DFT results

At the G₀W₀@r²SCAN level, β-MnO₂ (P4₂/mnm, tetragonal) (start: r²SCAN) shows a spin splitting of the conduction band edge (r2SCAN+G0W0) of 0.00 eV and a quasiparticle spin splitting of the VB edge in r²SCAN-based G_0W_0 of 0.00 eV.